We ran anisotropic Eliashberg theory in r2SCAN on Mo2Sc [Fd-3m] and found that its anisotropic Eliashberg Tc (r2SCAN) is 3.0 K.

When Au2Si2Y [I4/mmm] is calculated with anisotropic Eliashberg theory in r2SCAN, the anisotropic Eliashberg Tc (r2SCAN) is 0.2 K.